Simulation summary

P63/mmc Cd(0001)/Fm-3m Rh(111) / r2SCAN+rVV10 / work of separation (WoS): 2.87 J/m² / shortest film–substrate distance: 2.63 angstrom / contact potential difference V_CPD: -1.23 eV